DFT results

Ga4Al4GeSiSb4Te2 in P222 by r2SCAN+rVV10 → density 4.64 g/cm³, cohesive energy 3.47 eV/atom
monoclinic Li₃CeNp₂Se₆ in C2/m, no. 12 by HSE06 hybrid DFT → theoretical least direct gap 1.74 eV
tetragonal La₂NBi in P4/nmm, no. 129 by MACE-MPA-0 (machine-learned potential) → lowest optical phonon at the zone centre (negative if imaginary) 36.01 cm⁻¹
W2MoMn3B4 in Amm2, (113) surface by r2SCAN meta-GGA → surface energy 2.99 J/m²